Simulation summary

Task: estimate the SevenNet-l3i5 (machine-learned potential) result for La3Zn (Pm-3m, No. 221).
Answer: volume of the conventional unit cell 122.9 Å³, number of formula units Z 1 and volume per atom 30.72 Å³

Task: estimate the r²SCAN result for HfWGe2Si2 (C2).
Answer: volume of the conventional unit cell (Z = 2) 188.0 Å³

Task: estimate the PBEsol+D3(BJ)+SOC result for In2Al2PSb3 (Pmm2, No. 25).
Answer: volume of the conventional unit cell 226.2 Å³, number of formula units Z 1 and volume per atom 28.28 Å³

Task: estimate the r²SCAN result for Ba2Sr7CaMg2 (I4mm).
Answer: volume of the conventional unit cell (24 atoms) 1215 Å³ and volume per atom 50.62 Å³

Task: estimate the GGA-PBEsol result for Ti2InS (R3m, No. 160).
Answer: volume of the conventional unit cell (hexagonal axes) 206.5 Å³, number of atoms in the cell 12 and volume per atom 17.21 Å³

Q: What does SevenNet-0 (machine-learned potential) give for In5N3As2 (C2, No. 5)?
A: The volume of the conventional unit cell is 410.7 Å³ and the number of atoms in the cell is 20.

Task: estimate the r²SCAN result for LiTiSi2O6 (C2/c).
Answer: volume of the conventional unit cell 420.1 Å³, number of atoms in the cell 40 and volume per atom 10.50 Å³

Q: What does PBE+D3(BJ) give for HfS3 (hafnium trisulfide) (P21/m, No. 11)?
A: The volume of the conventional unit cell is 158.7 Å³, the number of formula units Z is 2 and the volume per atom is 19.84 Å³.

Task: estimate the r²SCAN result for La2ZnSi2 (P63/mmc, No. 194).
Answer: volume of the conventional unit cell 256.9 Å³, number of atoms in the cell 10 and volume per atom 25.69 Å³

Task: estimate the r²SCAN result for HgZr4N3 (R-3m).
Answer: volume of the conventional unit cell (hexagonal axes, Z = 3) 350.4 Å³ and volume per atom 14.60 Å³

Q: What does PET-OMAD-S (machine-learned potential) give for Au4InAg (R3, No. 146)?
A: The volume of the conventional unit cell (hexagonal axes, Z = 3) is 314.5 Å³.

Q: What does HSE give for Pd7Ge (Fm-3m, No. 225)?
A: The volume of the conventional unit cell is 474.5 Å³ and the number of formula units Z is 4.

Q: What does r²SCAN give for InGaTe2 (C2/m, No. 12)?
A: The volume of the conventional unit cell is 222.4 Å³, the number of formula units Z is 2 and the volume per atom is 27.80 Å³.

Task: estimate the r²SCAN result for IrNiP (P4/nmm, No. 129).
Answer: volume of the conventional unit cell 72.41 Å³ and number of atoms in the cell 6

Q: What does r²SCAN give for Mg3Mo2F12 (P-421m)?
A: The volume of the conventional unit cell (Z = 2) is 422.6 Å³.

Q: What does MACE-MPA-0 (machine-learned potential) give for FeCoB2 (Pmc21, No. 26)?
A: The volume of the conventional unit cell (8 atoms) is 61.88 Å³ and the volume per atom is 7.735 Å³.

Q: What does GGA-PBEsol give for GeSi3C (R-3m)?
A: The volume of the conventional unit cell (hexagonal axes, 30 atoms) is 510.3 Å³.

Q: What does rVV10 give for ScGaTe3 (Cmc21)?
A: The volume of the conventional unit cell (Z = 4) is 639.6 Å³.

Q: What does r²SCAN give for YNi3ZnB (P6/mmm, No. 191)?
A: The volume of the conventional unit cell (Z = 2) is 152.5 Å³.

Task: estimate the DFT-LDA result for Ti2AgCu (P4mm, No. 99).
Answer: volume of the conventional unit cell 58.82 Å³ and number of atoms in the cell 4

Task: estimate the GGA-PBE result for Mg3CdO4 (Pm-3m).
Answer: volume of the conventional unit cell (8 atoms) 87.62 Å³

Q: What does rev-vdW-DF2 give for NaCl-type tin selenide?
A: The volume of the conventional unit cell is 217.5 Å³ and the number of formula units Z is 4.

Q: What does r²SCAN give for TaPt9In2 (P-3m1, No. 164)?
A: The volume of the conventional unit cell is 191.5 Å³ and the number of formula units Z is 1.

Q: What does GGA-PBEsol give for BaTaP2 (R-3m)?
A: The volume of the conventional unit cell (hexagonal axes, 12 atoms) is 258.4 Å³.

Q: What does r²SCAN give for Sr2PdCu4Ga3 (P-4m2)?
A: The volume of the conventional unit cell (10 atoms) is 186.5 Å³.

Q: What does r2SCANh give for orthorhombic dysprosium orthoferrite?
A: The volume of the conventional unit cell (20 atoms) is 222.4 Å³ and the volume per atom is 11.12 Å³.

Task: estimate the PET-OMat-S (machine-learned potential) result for TiNbGe2Si2 (C2, No. 5).
Answer: volume of the conventional unit cell (Z = 2) 184.8 Å³

Q: What does PET-OMat-S (machine-learned potential) give for Cr5Fe (Cmmm, No. 65)?
A: The volume of the conventional unit cell is 137.7 Å³ and the number of atoms in the cell is 12.

Task: estimate the GGA-PBEsol result for TaCo5 (Cmmm, No. 65).
Answer: volume of the conventional unit cell 135.2 Å³ and number of atoms in the cell 12

Q: What does r²SCAN give for LiTb3MgNi3 (Cm)?
A: The volume of the conventional unit cell (Z = 2) is 329.3 Å³.

Q: What does r²SCAN give for Sr3MgGe2O8 (C2/c, No. 15)?
A: The volume of the conventional unit cell is 758.2 Å³ and the number of atoms in the cell is 56.

Q: What does r²SCAN give for BeNbOsGa (F-43m)?
A: The volume of the conventional unit cell is 223.2 Å³ and the number of atoms in the cell is 16.